SevenNet-l3i5 (machine-learned potential) gives Pd8SiGe3 (space group P-6m2, hexagonal) a volume of the conventional unit cell of 182.2 Å³ and a number of formula units Z of 1. PBE predicts that ordered ZnS0.75Se0.25 (space group P3m1, trigonal) has a volume of the conventional unit cell of 335.1 Å³ and a number of atoms in the cell of 16. PET-OMAD-S+D3(BJ) (machine-learned potential) predicts that InGa3Te3S (space group P3m1) has a volume of the conventional unit cell of 217.3 Å³ and a number of atoms in the cell of 8. r2SCAN+rVV10 gives LiPb2GaBr6 (space group R3, rhombohedral) a volume of the conventional unit cell (hexagonal axes, Z = 3) of 959.7 Å³. r²SCAN predicts that LuNi3 (space group P-4m2, tetragonal) has a volume of the conventional unit cell of 162.1 Å³, a number of formula units Z of 3 and a volume per atom of 13.51 Å³. r²SCAN gives TiBi2H (space group R3m, rhombohedral) a volume of the conventional unit cell (hexagonal axes) of 253.9 Å³ and a number of atoms in the cell of 12. r²SCAN predicts that CaMg2Cu9 (space group R-3m, rhombohedral) has a volume of the conventional unit cell (hexagonal axes, 36 atoms) of 516.2 Å³ and a volume per atom of 14.34 Å³. r2SCAN+rVV10 gives Cs2RbAu3Bi2 (space group R-3m, rhombohedral) a volume of the conventional unit cell (hexagonal axes) of 866.2 Å³ and a number of formula units Z of 3. PBEsol gives Sr3CoC3PN2 (space group Pm, monoclinic) a volume of the conventional unit cell (20 atoms) of 372.2 Å³. PBEsol predicts that Pb3SnZr2O9 (space group Cmmm, orthorhombic) has a volume of the conventional unit cell of 420.8 Å³ and a number of formula units Z of 2. LDA gives KAgC2 (space group P42/mmc, tetragonal) a volume of the conventional unit cell (8 atoms) of 178.5 Å³. HSE06 gives Ba2Ag2O (space group Ibam) a volume of the conventional unit cell of 648.8 Å³ and a number of formula units Z of 4. MACE-MPA-0 (machine-learned potential) predicts that BaPdGeSi2 (space group I4mm, tetragonal) has a volume of the conventional unit cell of 210.2 Å³, a number of formula units Z of 2 and a volume per atom of 21.02 Å³. PET-OMat-S+D3(BJ) (machine-learned potential) gives GaAl3O6 (space group R3, rhombohedral) a volume of the conventional unit cell (hexagonal axes) of 267.3 Å³ and a number of formula units Z of 3. r2SCAN+U predicts that Ni2O3 (space group Ia-3, cubic) has a volume of the conventional unit cell of 756.0 Å³ and a number of atoms in the cell of 80. r²SCAN gives AuTh2N2 (space group P-3m1, trigonal) a volume of the conventional unit cell (Z = 1) of 104.2 Å³ and a volume per atom of 20.85 Å³. r2SCAN+D3(BJ) gives TlSiS3 (space group P-31m, trigonal) a volume of the conventional unit cell of 226.6 Å³, a number of formula units Z of 2 and a volume per atom of 22.66 Å³. r2SCAN+U+rVV10 predicts that perovskite CaMoO3 has a volume of the conventional unit cell of 238.0 Å³ and a number of atoms in the cell of 20. PBEsol gives Ru4Pt2NiAl7 (space group P4mm) a volume of the conventional unit cell of 185.6 Å³, a number of formula units Z of 1 and a volume per atom of 13.26 Å³. PET-OMat-S (machine-learned potential) gives MgZn2S3 (space group I-4m2) a volume of the conventional unit cell (12 atoms) of 253.7 Å³. PBEsol gives Mg2Zn2SnGeO8 (space group C2/m, monoclinic) a volume of the conventional unit cell of 305.5 Å³, a number of formula units Z of 2 and a volume per atom of 10.91 Å³. PBEsol gives scheelite-type CaMoO4 (space group I41/a) a volume of the conventional unit cell (Z = 4) of 305.5 Å³ and a volume per atom of 12.73 Å³. optPBE-vdW gives Hf2W7 (space group P-3m1, trigonal) a volume of the conventional unit cell of 153.6 Å³ and a number of formula units Z of 1. PBEsol predicts that Ti2Pt2GeSn (space group R3m, rhombohedral) has a volume of the conventional unit cell (hexagonal axes) of 330.6 Å³ and a number of formula units Z of 3.